Calculated properties

Q: What does r²SCAN give for Cs2TaOBr5 (I4mm)?
A: The volume per atom is 34.9 Å³/atom.

Task: estimate the r2SCAN+rVV10 result for Ca2LaAgTe4 (P2/m).
Answer: formation energy per atom -1.49 eV atom⁻¹